First-principles data

Within r2SCAN+rVV10, ZnO(11-20) (P63mc) on a Rb2Se(110) (Fm-3m) substrate is found to have a work of separation of 0.764 J/m^2, a minimum interfacial distance of 2.39 Å and a dipole-induced potential shift at the interface of 1.23 eV.
Within DFT (PBEsol), Al4C2SSe (I-4, No. 82) is found to have a θD^el of 588.4 K.
Within HSE06 hybrid DFT, GdNb2N4 (Cmcm, No. 63) is found to have a theoretical bandgap of 0.00 eV.
chalcopyrite CuBSe2 (-4.5% isotropic strain within the (100) plane) was studied in r2SCAN meta-GGA, where its lowest zone-centre optic mode frequency (negative when imaginary) equals 61.06 cm^-1.
Within r2SCAN meta-GGA, Np(PO4)F (C2/m, No. 12) is found to have a magnetic moment of 0.00 μB per atom.
Within r2SCAN+SOC, Te2Se (R3m) is found to have a spin splitting of the valence band of 69 meV, a spin splitting of the conduction band of 100 meV and a conduction-band spin-splitting constant α of 1.9 eV Å.
TiP4O12 (C2/c) was studied in r2SCAN meta-GGA, where its c-axis electron effective mass equals 1.8 mₑ.
the GaAs(001)–MoIr interface was studied in r2SCAN meta-GGA, where its interface energy equals 1.49 J/m^2.
Within r2SCAN+SOC, n-type carriers in Cd2SnGeP4 (I-4, No. 82) is found to have a S at carrier concentration 1e+18 cm⁻³ and T = 900 K of -362 μV K⁻¹, a S at carrier concentration 1e+19 cm⁻³ and T = 900 K of -192 μV K⁻¹ and a S at carrier concentration 1e+20 cm⁻³ and T = 900 K of -140 μV K⁻¹.
ScMoO4Cl (C2/m, No. 12) was studied in r2SCAN meta-GGA, where its density-of-states mass of conduction electrons equals 2.3 mₑ, its conduction-band effective DOS at 300 K equals 8.9e+19 per cm³, its energy difference between the first and second conduction bands equals 0.16 eV, its effective mass of a hole (m*h) equals 8.6 mₑ, its hole density-of-states effective mass equals 11 mₑ and its valence band effective density of states Nv at 300 K equals 9.3e+20 per cm³.
Ni3Mn2Ti(PO4)6 (P1, No. 1) was studied in r2SCAN+U, where its titanium electric field gradient (Vzz) equals 2.53 ×10²¹ V/m², its EFG asymmetry parameter η at the Ti site equals 0.96, its magnitude of e²qQ/h at the Ti site equals 15.1 MHz and its maximum titanium nuclear quadrupole resonance (NQR) frequency equals 2.92 MHz.
Within r2SCAN meta-GGA, CaYMgAl (P4mm, No. 99) is found to have an average imaginary part of the interband relative permittivity (800–2500 nm) of 34.